DFT results

Ti₃ZrN₄ (R-3m, No. 166) by GFN1-xTB (tight binding) → unit cell volume (hexagonal axes, 24 atoms) 226.8 Å³, volume per atom 9.451 Å³